- barium iron titanium oxide (Ba4Fe3TiO12) in Im-3, no. 204: r2SCAN+U density 6.31 g/cm³, energy above competing phases 47 meV/atom
- osmium iridium aluminum silicide (OsIr2Al2Si4) in C2/m, no. 12, non-spin-polarized: r2SCAN meta-GGA density 9.45 g/cm³, cohesive energy 5.94 eV/atom, states at Fermi level 0.106 per eV per atom
- niobium vanadium oxide (NbV2O6) in C2/m, no. 12: r2SCAN meta-GGA density 5.09 g/cm³, cohesive energy 6.40 eV/atom, states at Fermi level 0.26 per eV per atom
- Be2BO4H in Pbca, no. 61: r2SCAN+rVV10 density 2.41 g/cm³, energy above competing phases -9 meV/atom, cohesive energy 6.04 eV/atom; vs expt.: density = 2.35 g/cm³ (hambergite, 298 K)